Calculated properties

According to DFT-r2SCAN, CuPdSnS4 (No. 74) has a Sn 5p electron count per atom (filled states) of 2.0, a S 3p electron count per atom (filled states) of 4.6 and an occupied S 3p band center relative to the Fermi level of -4.08 eV.